Computed values

We ran r2SCAN meta-GGA on La2Ag2Si3 (Cmcm) and found that its energy above hull (E_hull) is 31 meV per atom, its atomisation energy per atom is 4.55 eV atom⁻¹, its electronic density of states at the Fermi level N(EF) is 0.22 per eV per atom, its unrenormalized Sommerfeld coefficient γ0 is 3.57 mJ/(mol K²) and its mass density is 6.39 g cm⁻³.
When Pd2PtAg (R3m) is calculated with r2SCAN meta-GGA, the energy above hull (E_hull) is 38 meV per atom, the atomisation energy per atom is 4.21 eV atom⁻¹, the electronic density of states at the Fermi level N(EF) is 0.98 per eV per atom, the unrenormalized Sommerfeld coefficient γ0 is 9.28 mJ/(mol K²), the mass density is 13.8 g cm⁻³ and the formation energy with SOC is -0.030 eV atom⁻¹.
When tetragonal Ni6SiSe2 (I4mm) is calculated with r2SCAN meta-GGA, the energy above hull (E_hull) is 52 meV per atom, the atomisation energy per atom is 4.51 eV atom⁻¹, the electronic density of states at the Fermi level N(EF) is 0.43 per eV per atom, the unrenormalized Sommerfeld coefficient γ0 is 9.18 mJ/(mol K²) and the mass density is 7.77 g cm⁻³.
When trigonal Ca6IrAu (P-31c) is calculated with r2SCAN meta-GGA, the energy above hull (E_hull) is 47 meV per atom, the atomisation energy per atom is 3.25 eV atom⁻¹, the electronic density of states at the Fermi level N(EF) is 0.64 per eV per atom, the unrenormalized Sommerfeld coefficient γ0 is 12.08 mJ/(mol K²), the mass density is 3.70 g cm⁻³ and the formation energy with SOC is -0.359 eV atom⁻¹.
When rhombohedral Tl4Y3PaTe8 (R-3m) is calculated with r2SCAN+rVV10, the energy above hull (E_hull) is 26 meV per atom, the atomisation energy per atom is 4.19 eV atom⁻¹, the electronic density of states at the Fermi level N(EF) is 0.18 per eV per atom, the unrenormalized Sommerfeld coefficient γ0 is 6.7 mJ/(mol K²), the mass density is 7.05 g cm⁻³ and the formation energy with SOC is -1.062 eV atom⁻¹.
We ran r2SCAN meta-GGA on tetragonal FeCoNi (I4mm) and found that its energy above hull (E_hull) is 120 meV per atom, its atomisation energy per atom is 4.72 eV atom⁻¹, its electronic density of states at the Fermi level N(EF) is 0.58 per eV per atom, its unrenormalized Sommerfeld coefficient γ0 is 4.11 mJ/(mol K²) and its mass density is 8.66 g cm⁻³.
We ran r2SCAN meta-GGA on trigonal Li3PmBi2 (P-3m1) (remark: 4f levels left out) and found that its energy above hull (E_hull) is 0.0 meV per atom, its electronic density of states at the Fermi level N(EF) is 0.03 per eV per atom, its unrenormalized Sommerfeld coefficient γ0 is 0.36 mJ/(mol K²), its mass density is 6.88 g cm⁻³ and its formation energy with SOC is -0.816 eV atom⁻¹.
We ran r2SCAN meta-GGA on tetragonal Y2Co4AlGe3 (P-4m2) and found that its energy above hull (E_hull) is 106 meV per atom, its atomisation energy per atom is 4.72 eV atom⁻¹, its electronic density of states at the Fermi level N(EF) is 0.71 per eV per atom, its unrenormalized Sommerfeld coefficient γ0 is 16.8 mJ/(mol K²) and its mass density is 6.93 g cm⁻³.
We ran r2SCAN meta-GGA on Sc3IrGa2Al3 (P-62m) and found that its energy above hull (E_hull) is 0.0 meV per atom, its atomisation energy per atom is 4.84 eV atom⁻¹, its electronic density of states at the Fermi level N(EF) is 0.32 per eV per atom, its unrenormalized Sommerfeld coefficient γ0 is 6.84 mJ/(mol K²), its mass density is 5.75 g cm⁻³ and its formation energy with SOC is -0.873 eV atom⁻¹.
We ran r2SCAN meta-GGA on hexagonal TaNiIr (P6_3/mmc) and found that its energy above hull (E_hull) is 33 meV per atom, its atomisation energy per atom is 7.09 eV atom⁻¹, its electronic density of states at the Fermi level N(EF) is 0.21 per eV per atom, its unrenormalized Sommerfeld coefficient γ0 is 1.50 mJ/(mol K²), its mass density is 17.14 g cm⁻³ and its formation energy with SOC is -0.525 eV atom⁻¹.
When orthorhombic Fe2Co (Cmmm) is calculated with r2SCAN meta-GGA, the energy above hull (E_hull) is 39 meV per atom, the atomisation energy per atom is 4.81 eV atom⁻¹, the electronic density of states at the Fermi level N(EF) is 0.36 per eV per atom, the unrenormalized Sommerfeld coefficient γ0 is 2.55 mJ/(mol K²) and the mass density is 8.25 g cm⁻³.
We ran r2SCAN meta-GGA on cubic ordered Ba0.5Ca0.5Sn2 (F-43m) and found that its energy above hull (E_hull) is 175 meV per atom, its atomisation energy per atom is 3.31 eV atom⁻¹, its electronic density of states at the Fermi level N(EF) is 0.17 per eV per atom, its unrenormalized Sommerfeld coefficient γ0 is 1.17 mJ/(mol K²), its mass density is 5.89 g cm⁻³ and its formation energy with SOC is -0.446 eV atom⁻¹.